Computed values

| Formula | Symmetry | System | Functional | Remark | Result |
|---|---|---|---|---|---|
| CsV6Sb6 | C2/m | - | r²SCAN+rVV10 | - | density 6.32 g/cm³; cohesive energy 3.96 eV/atom; states at Fermi level 0.491 per eV per atom |
| Na3FePd2O6 | P-1 | - | r²SCAN+U shifted to the HSE06 gap | - | refractive index at long wavelengths 2.33; electronic permittivity 5.41; refractive index at 589 nm 2.58; birefringence at long wavelengths 0.343; birefringence at 589 nm 0.544; onset of direct absorption at 1 per μm 2.26 eV |
| Cs2MgH4 | I4/mmm | hole carriers | r²SCAN + spin-orbit coupling | - | Seebeck coefficient at 600 K (doping 1e+18 per cm³) 747 μV/K; Seebeck coefficient at 600 K (doping 1e+19 per cm³) 549 μV/K; Seebeck coefficient at 600 K (doping 1e+20 per cm³) 351 μV/K; Seebeck coefficient at 600 K (doping 1e+21 per cm³) 158 μV/K |
| tetragonal GeO2 (110)/AgGaSe2 (101) stack | - | - | r²SCAN+rVV10 | - | work of separation 0.844 J/m²; shortest distance across 1.94 Å; interface dipole 0.364 eV |
| Hf5Zr2N2 (2 0 -3) surface | C2/m | - | PBEsol | - | surface energy 1.8 J/m² |
| CrP2Se6 | R3 | - | r²SCAN+rVV10 | metallic, and in good metals electrons carry most of the heat | bulk over shear modulus 1.82; longitudinal sound speed 2.98 km/s; transverse sound speed 1.68 km/s; mean sound speed 1.87 km/s; Debye temperature 192 K; minimum lattice thermal conductivity 0.42 W/(m K) |
| HfNb2Mn | Immm | - | HSE06 | without LO-TO splitting | highest zone-center phonon frequency 250 cm⁻¹ |
| Ni2S3 | R-3c | - | r²SCAN | - | formation energy -0.4 eV per atom |
| Heusler TiPd2Sn | - | Pt on the Pd site, 1 in 16 | HSE06 | doubtful: it includes the strain energy of another functional's geometry | substitution energy -0.2 eV |
| Li3Ag3P2S8 | P1 | - | r²SCAN | - | mean Bader charge (Li) 0.89 e; mean Bader charge (Ag) 0.46 e; mean Bader charge (P) 1.56 e; mean Bader charge (S) -0.89 e |
| YMgCuP2 | P3m1 | at 300 K | r²SCAN | - | median speed (heat carriers along the best direction) 2.2 km/s; median lifetime (heat carriers along the best direction) 4.8 ps |
| TaHf2S2Se4 | P3m1 | - | r²SCAN+rVV10 | without LO-TO splitting | highest zone-center phonon frequency 332 cm⁻¹ |